Computed values

Within r²SCAN+rVV10, silicon aluminum oxynitride glass (Si0.75Al0.25O1.364N0.341) (remark: a learned potential made the glass; this method failed its lab check; its conductivities tend to be low) is found to have a κ_AF(300 K) of 0.951 W/(m·K) and a thermal diffusivity (300 K) of 0.523 mm²/s.

Te0.76Ga0.18As0.06 glass was studied in r²SCAN+rVV10 (remark: a learned potential made the glass; this method failed its lab check; its conductivities tend to be low), where its κ_AF(300 K) equals 0.129 W/(m·K) and its thermal diffusivity (300 K) equals 0.110 mm²/s.

Within r²SCAN+rVV10, amorphous Hf76Al14Si5Zr5 oxynitride with 33% N (remark: a learned potential made the glass; this method failed its lab check; its conductivities tend to be low) is found to have a κ_AF(300 K) of 0.798 W/(m·K) and a thermal diffusivity (300 K) of 0.321 mm²/s.

In0.95Ge0.05Ox glass was studied in r²SCAN+rVV10 (remark: a learned potential made the glass; this method failed its lab check; its conductivities tend to be low), where its κ_AF(300 K) equals 0.793 W/(m·K) and its thermal diffusivity (300 K) equals 0.321 mm²/s.

Within r²SCAN+rVV10, Si-B-C-N glass (22 at.% B, 10 at.% C and 6 at.% N, balance Si, mass density 2.080 g cm⁻³) (remark: a learned potential made the glass; this method failed its lab check; its conductivities tend to be low) is found to have a κ_AF(300 K) of 0.676 W/(m·K) and a thermal diffusivity (300 K) of 0.404 mm²/s.

Within r²SCAN+rVV10, amorphous Ge40S21Te21Se18 (remark: a learned potential made the glass; this method failed its lab check; its conductivities tend to be low) is found to have a κ_AF(300 K) of 0.172 W/(m·K) and a thermal diffusivity (300 K) of 0.126 mm²/s.

InGaZnOx glass (In:Ga:Zn = 63:27:10) was studied in r²SCAN+rVV10 (remark: a learned potential made the glass; this method failed its lab check; its conductivities tend to be low), where its κ_AF(300 K) equals 0.779 W/(m·K) and its thermal diffusivity (300 K) equals 0.307 mm²/s.

silicon barium oxynitride glass (Si0.72Ba0.28O0.86N0.573) was studied in r²SCAN+rVV10 (remark: a learned potential made the glass; this method failed its lab check; its conductivities tend to be low), where its κ_AF(300 K) equals 0.690 W/(m·K) and its thermal diffusivity (300 K) equals 0.384 mm²/s.

amorphous Si71P18Ge11 oxide was studied in r²SCAN+rVV10 (remark: a learned potential made the glass; this method failed its lab check; its conductivities tend to be low), where its κ_AF(300 K) equals 0.769 W/(m·K) and its thermal diffusivity (300 K) equals 0.458 mm²/s.

Al0.49Y0.29Hf0.22O1.61 glass was studied in r²SCAN+rVV10 (remark: a learned potential made the glass; this method failed its lab check; its conductivities tend to be low), where its κ_AF(300 K) equals 0.872 W/(m·K) and its thermal diffusivity (300 K) equals 0.363 mm²/s.

Within r²SCAN+rVV10, ZrTiOx glass (Zr:Ti = 84:16) (remark: a learned potential made the glass; this method failed its lab check; its conductivities tend to be low) is found to have a κ_AF(300 K) of 1.07 W/(m·K) and a thermal diffusivity (300 K) of 0.419 mm²/s.

Within r²SCAN+rVV10, In0.69Ga0.21Al0.1Ox glass (remark: a learned potential made the glass; this method failed its lab check; its conductivities tend to be low) is found to have a κ_AF(300 K) of 0.760 W/(m·K) and a thermal diffusivity (300 K) of 0.308 mm²/s.

Al0.72Si0.28O1.64 glass was studied in r²SCAN+rVV10 (remark: a learned potential made the glass; this method failed its lab check; its conductivities tend to be low), where its κ_AF(300 K) equals 1.28 W/(m·K) and its thermal diffusivity (300 K) equals 0.562 mm²/s.

amorphous Ge10Se90 was studied in r²SCAN+rVV10 (remark: a learned potential made the glass; this method failed its lab check; its conductivities tend to be low), where its κ_AF(300 K) equals 0.130 W/(m·K) and its thermal diffusivity (300 K) equals 0.102 mm²/s.

silicon aluminum oxynitride glass (Si0.66Al0.34O0.483N0.898) was studied in r²SCAN+rVV10 (remark: a learned potential made the glass; this method failed its lab check; its conductivities tend to be low), where its κ_AF(300 K) equals 1.34 W/(m·K) and its thermal diffusivity (300 K) equals 0.620 mm²/s.

Within r²SCAN+rVV10, Te0.42Ge0.4Se0.18 glass (remark: a learned potential made the glass; this method failed its lab check; its conductivities tend to be low) is found to have a κ_AF(300 K) of 0.147 W/(m·K) and a thermal diffusivity (300 K) of 0.115 mm²/s.